DFT results

r2SCAN predicts that AgInSeTe [R3m] has a unit-cell volume (hexagonal axes, 12 atoms) of 373.0 Å³.
RPBE predicts that Cs₃TeF [Pm3̄m] has a unit-cell volume (Z = 1) of 221.3 Å³.
PET-MAD-S 1.6+D3(BJ) (machine-learned potential) predicts that PN2Br5 [P1] has a unit-cell volume of 260.9 Å³, a number of atoms in the cell of 8 and a volume per atom of 32.61 Å³.
PBEsol predicts that lanthanum manganite (LaMnO₃) [P4/mbm] has a unit-cell volume (10 atoms) of 114.3 Å³.
MACE-MPA-0 (machine-learned potential) gives Ni₂CuAl [Pmmm] a unit-cell volume of 46.80 Å³ and a number of atoms in the cell of 4.
r2SCAN predicts that Sc₂Zr₃O₉ [P1̄] has a unit-cell volume (28 atoms) of 324.0 Å³ and a volume per atom of 11.57 Å³.
r2SCAN predicts that NbNi₄Au [F4̄3m] has a unit-cell volume (Z = 4) of 298.3 Å³.
r2SCAN+rVV10 predicts that Fr₂PdBr₂Cl₂ [I4/mmm] has a unit-cell volume of 464.9 Å³ and a number of formula units Z of 2.
MACE-MPA-0 (machine-learned potential) predicts that SrCaO2 [R-3m] has a unit-cell volume (hexagonal axes, 12 atoms) of 189.7 Å³.
r2SCAN predicts that CaHgSn [P6₃mc] has a unit-cell volume (6 atoms) of 157.8 Å³.
optB86b-vdW gives potassium germanium iodide (KGeI₃) [R3̄] a unit-cell volume (hexagonal axes) of 1244 Å³, a number of atoms in the cell of 30 and a volume per atom of 41.46 Å³.
PET-OMat-S (machine-learned potential) predicts that GaAlAsSb [P3m1] has a unit-cell volume of 106.8 Å³ and a number of formula units Z of 1.
HSE06 predicts that IrTi₄Al₅ [P4/mmm] has a unit-cell volume (Z = 1) of 156.3 Å³.
revPBE+D3 gives francisite (BiCu₃O₂(SeO₃)₂Cl) a unit-cell volume of 446.1 Å³ and a number of atoms in the cell of 30.
r2SCAN+U gives Gd₂MgFeO₆ [R3̄] a unit-cell volume (hexagonal axes) of 326.7 Å³, a number of formula units Z of 3 and a volume per atom of 10.89 Å³.
PBEsol predicts that NbTiSi4 [Amm2] has a unit-cell volume (12 atoms) of 171.1 Å³.
r2SCAN+rVV10 gives aluminum phosphate (AlPO₄) [I4/m] a unit-cell volume (48 atoms) of 913.9 Å³ and a volume per atom of 19.04 Å³.
r2SCAN+D3(BJ)+SOC predicts that AgHg₂GaS₄ [I4̄2m] has a unit-cell volume (Z = 2) of 371.2 Å³ and a volume per atom of 23.20 Å³.
SevenNet-0 (machine-learned potential) predicts that Eu₄SSe₂Te [Cmmm] has a unit-cell volume (16 atoms) of 475.4 Å³.
r2SCAN gives LaYAu2 [Amm2] a unit-cell volume (8 atoms) of 206.0 Å³.
PET-OMat-S (machine-learned potential) predicts that V₃Ni₂ [I4/mmm] has a unit-cell volume (Z = 2) of 121.9 Å³ and a volume per atom of 12.19 Å³.
PBEsol gives LaH₂F [P6/mmm] a unit-cell volume (4 atoms) of 68.64 Å³ and a volume per atom of 17.16 Å³.
revPBE gives BaMn₂Sb₂ [I4/mmm] a unit-cell volume (10 atoms) of 281.5 Å³ and a volume per atom of 28.15 Å³.
PBEsol gives NbTiN [P4/nmm] a unit-cell volume (6 atoms) of 76.28 Å³ and a volume per atom of 12.71 Å³.
PBE+U gives TmGd2Pd4Ge4 [Immm] a unit-cell volume (Z = 2) of 421.7 Å³ and a volume per atom of 19.17 Å³.
PBEsol gives Co₂PdFe₄ [I4mm] a unit-cell volume (14 atoms) of 162.6 Å³.
PET-OMat-S (machine-learned potential) gives TiSnS4 [Imma] a unit-cell volume (Z = 4) of 536.3 Å³.
LDA predicts that Ca2Zn4AlSn3 [C222] has a unit-cell volume of 416.8 Å³ and a number of formula units Z of 2.
r2SCAN predicts that YFeRhGe₂ [I4̄m2] has a unit-cell volume (Z = 2) of 172.2 Å³.
r2SCAN gives TiNb₂O₃ [P4/mmm] a unit-cell volume of 72.30 Å³, a number of formula units Z of 1 and a volume per atom of 12.05 Å³.
r2SCANh gives Sr₃SnTeS₇ [P6₃] a unit-cell volume of 660.5 Å³ and a number of atoms in the cell of 24.
MACE-MPA-0+D3(BJ) (machine-learned potential) predicts that In₄Te₂SeS [P3m1] has a unit-cell volume of 256.3 Å³ and a number of atoms in the cell of 8.